DFT results

| Formula | Space group | Functional | Result |
|---|---|---|---|
| Ta$_4$CoC$_2$ | Cmcm, #63 | r²SCAN | magnetic moment 0.00 μB per formula unit |
| LaRhTe | F$\bar{4}$3m, #216 | GGA-PBE | magnetic moment per formula unit 0.00 μB |